Calculations on Y3Ni4Si4 [No. 71] with r2SCAN yield an E_f of -0.79 eV per atom.